Computed values

Within DFT-PBEsol, rhombohedral Al7Te10 (R32) is found to have a unit cell volume (hexagonal axes) of 3215 Å³ and a number of formula units Z of 6.

cubic Li2RuZnC6N6 (Fm-3m) was studied in DFT-PBEsol, where its unit cell volume equals 1166 Å³, its number of atoms in the cell equals 64 and its volume per atom equals 18.21 Å³.

monoclinic Ir3Ni2 (C2/m) was studied in DFT-r2SCAN, where its unit cell volume (10 atoms) equals 128.0 Å³.

Within DFT-PBEsol, orthorhombic Fe5Co6Ga (Immm) is found to have a unit cell volume of 266.0 Å³, a number of atoms in the cell of 24 and a volume per atom of 11.08 Å³.

Within DFT-r2SCAN, orthorhombic KAuO2 (Cmcm) is found to have a unit cell volume (Z = 4) of 304.9 Å³ and a volume per atom of 19.06 Å³.

PtCu4Ni2 (P-1) was studied in EAM (force field), where its unit cell volume (Z = 1) equals 80.42 Å³ and its volume per atom equals 11.49 Å³.

Within DFT-PBEsol, rhombohedral MgAg4Al2 (R-3m) is found to have a unit cell volume (hexagonal axes) of 362.9 Å³ and a number of formula units Z of 3.

Within DFT-r2SCAN, CdUO4 (R-3m) is found to have a unit cell volume (hexagonal axes, 18 atoms) of 226.4 Å³.

triclinic BeNi2F9 (P1) was studied in r2SCAN+U, where its unit cell volume equals 130.0 Å³ and its number of atoms in the cell equals 12.

rhombohedral Cd2HgZn2S5 (R3m) was studied in DFT-PBE, where its unit cell volume (hexagonal axes) equals 714.8 Å³ and its number of formula units Z equals 3.

Within r2SCAN+rVV10, triclinic Rb7Th2Se8 (P-1) is found to have a unit cell volume of 1293 Å³, a number of formula units Z of 2 and a volume per atom of 38.03 Å³.

Within r2SCAN+rVV10, tetragonal SrCo2Ge2 (I4/mmm) is found to have a unit cell volume of 172.8 Å³ and a number of atoms in the cell of 10.